Task: estimate the Slack's formula on r2SCAN's elastic constants result for Ba2O7Ta2 in Cmcm.
Answer: lattice thermal conductivity at 300 K by Slack's formula 6.1 W/(m K)